Crystal, Space group, Case, expt., Method, Remark, Result
CdHgZn3Se5, R3m, -, -, Stillinger-Weber (force field), -, lowest Γ-point phonon frequency excluding acoustic modes (imaginary reported as negative) 32.10 cm-1
TaNi5, C2/m, -, -, EAM (force field), -, lowest Γ-point phonon frequency excluding acoustic modes (imaginary reported as negative) 138.8 cm-1
Lu7InO12, "Pm, no. 6", at the lattice parameters of Sc7InO12, -, r2SCAN meta-GGA, -, lowest Γ-point phonon frequency excluding acoustic modes (imaginary reported as negative) 69.88 cm-1; mean high-frequency relative permittivity 4.710; directionally averaged long-wavelength refractive index 2.170
stannite copper cadmium tin selenide, "I-42m, no. 121", uniaxial strain ε = +1.5% along [001], -, PET-MAD-S 1.6 (machine-learned potential), -, lowest Γ-point phonon frequency excluding acoustic modes (imaginary reported as negative) 51.64 cm-1
InGa4P3As2, R3m, +0.5% uniaxial strain along [11-20], -, HSE06 hybrid DFT, -, lowest Γ-point phonon frequency excluding acoustic modes (imaginary reported as negative) 46.00 cm-1
CdHg2Cu2Te5, "R3m, no. 160", -, -, DFT (PBEsol), -, lowest Γ-point phonon frequency excluding acoustic modes (imaginary reported as negative) 15.90 cm-1
stannite Cu2CdSnTe4, -, "+2.25% strain along the [100] axis, no transverse cell relaxation", -, DFT (PBEsol), -, lowest Γ-point phonon frequency excluding acoustic modes (imaginary reported as negative) 43.81 cm-1
Zr2VCN2, "Cm, no. 8", -, -, PET-OMat-S (machine-learned potential), -, lowest Γ-point phonon frequency excluding acoustic modes (imaginary reported as negative) 167.4 cm-1
chalcopyrite CdSiAs2, I-42d, +2% biaxial strain in the (100) plane, -, HISS, -, lowest Γ-point phonon frequency excluding acoustic modes (imaginary reported as negative) 59.83 cm-1
Ta4AlW5, "P4/mmm, no. 123", -, -, PET-OMAD-S (machine-learned potential), -, lowest Γ-point phonon frequency excluding acoustic modes (imaginary reported as negative) 44.16 cm-1
Cd2SeTe, "Pmm2, no. 25", -, -, r2SCAN meta-GGA, -, "lowest Γ-point phonon frequency excluding acoustic modes (imaginary reported as negative) 26.84 cm-1; average lattice thermal conductivity at 300 K 3.688 W/mK; isotopically pure lattice thermal conductivity κ_pure at 300 K, averaged over x, y and z 3.734 W/mK"
C8H10Sb2, P21/c, -, -, r2SCAN+D3(BJ), -, lowest Γ-point phonon frequency excluding acoustic modes (imaginary reported as negative) 48.50 cm-1
Y3As2Bi, "P-3m1, no. 164", (0001)-plane biaxial strain: +0.8%, -, HSE06 hybrid DFT, -, lowest Γ-point phonon frequency excluding acoustic modes (imaginary reported as negative) 82.56 cm-1
SiO2, I-42d, -, "SiO2 (phase not stated): electronic permittivity = 2.3 (from n squared); SiO2 (quartz, P3121): refractive index = 1.544 (at 589 nm, birefringent), size of the birefringence = 0.009 (approximate value)", r2SCAN+D3(BJ), -, lowest Γ-point phonon frequency excluding acoustic modes (imaginary reported as negative) 154.5 cm-1; mean high-frequency relative permittivity 2.184; directionally averaged long-wavelength refractive index 1.478; birefringence Δn (ne − no) 0.005
WOCl4 (tungsten tetrachloride oxide), "P-1, no. 2", -, -, rVV10, -, lowest Γ-point phonon frequency excluding acoustic modes (imaginary reported as negative) 41.11 cm-1
Mo3Co2Ni, P-6m2, on the lattice of Mo3Ru2Ni, -, HSE06 hybrid DFT, doubtful, lowest Γ-point phonon frequency excluding acoustic modes (imaginary reported as negative) 30.18 cm-1
Sc2SbAsO6, "R3m, no. 160", (10-10)-plane biaxial strain: +1.6%, -, PET-OMat-S+D3(BJ) (machine-learned potential), -, lowest Γ-point phonon frequency excluding acoustic modes (imaginary reported as negative) 60.86 cm-1
YMn2Ga2C, P4/mmm, -2% uniaxial strain along [100], -, DFT (PBEsol), -, lowest Γ-point phonon frequency excluding acoustic modes (imaginary reported as negative) 137.6 cm-1
Sr2Ca2Cd2P2BiSb, "Cm, no. 8", -, -, PET-OMAD-S (machine-learned potential), -, lowest Γ-point phonon frequency excluding acoustic modes (imaginary reported as negative) 41.64 cm-1
CrIr3, "Pm-3m, no. 221", uniaxial strain ε = +2% along [111], -, DFT (PBEsol), -, lowest Γ-point phonon frequency excluding acoustic modes (imaginary reported as negative) 116.6 cm-1
Ta2Nb2AsN3, Pmm2, +0.8% biaxial strain in the (001) plane, -, DFT (PBEsol), -, lowest Γ-point phonon frequency excluding acoustic modes (imaginary reported as negative) 81.98 cm-1
Si5C, "P3m1, no. 156", (0001)-plane biaxial strain: -1.6%, -, DFT (PBEsol), -, lowest Γ-point phonon frequency excluding acoustic modes (imaginary reported as negative) 94.09 cm-1
AgPS2, "P4mm, no. 99", -, -, DFT (PBEsol), -, lowest Γ-point phonon frequency excluding acoustic modes (imaginary reported as negative) -224.7 cm-1
CaAu2Si2, "I4/mmm, no. 139", -, -, r2SCAN meta-GGA, -, lowest Γ-point phonon frequency excluding acoustic modes (imaginary reported as negative) 45.60 cm-1
In4N2PSb, "P3m1, no. 156", (0001)-plane biaxial strain: -1%, -, GAM, -, lowest Γ-point phonon frequency excluding acoustic modes (imaginary reported as negative) 30.96 cm-1
Ca2IrPtN2, "Pmmm, no. 47", -, -, SevenNet-l3i5 (machine-learned potential), -, lowest Γ-point phonon frequency excluding acoustic modes (imaginary reported as negative) 48.15 cm-1
Ag2Au2SnSb, "P4mm, no. 99", -, -, HSE06 hybrid DFT, -, lowest Γ-point phonon frequency excluding acoustic modes (imaginary reported as negative) 34.39 cm-1
HfAs2O6F2, "P-3m1, no. 164", -, -, r2SCAN+D3(BJ), -, lowest Γ-point phonon frequency excluding acoustic modes (imaginary reported as negative) -40.48 cm-1
LiTaOsGe, "F-43m, no. 216", -, -, DFT (PBEsol), -, "lowest Γ-point phonon frequency excluding acoustic modes (imaginary reported as negative) 174.0 cm-1; mean high-frequency relative permittivity 21.34; average lattice thermal conductivity at 300 K 24.91 W/mK; isotopically pure lattice thermal conductivity κ_pure at 300 K, averaged over x, y and z 26.37 W/mK; directionally averaged long-wavelength refractive index 4.619; birefringence Δn (ne − no) 0.000"
Ta2WNb3, "Amm2, no. 38", -, -, DFT (PBEsol), -, lowest Γ-point phonon frequency excluding acoustic modes (imaginary reported as negative) 105.7 cm-1; electron-phonon coupling constant λ 0.785; conduction-electron mean free path at 300 K 4.179 nm
LuCoH6, R-3m, -, -, DFT-LDA, -, lowest Γ-point phonon frequency excluding acoustic modes (imaginary reported as negative) 71.61 cm-1; mean high-frequency relative permittivity 10.16; directionally averaged long-wavelength refractive index 3.188; birefringence Δn (ne − no) 0.165
Rb2PdS2, "Immm, no. 71", at the lattice parameters of K2PdS2, -, r2SCAN meta-GGA, -, lowest Γ-point phonon frequency excluding acoustic modes (imaginary reported as negative) 65.67 cm-1; mean high-frequency relative permittivity 5.308; directionally averaged long-wavelength refractive index 2.304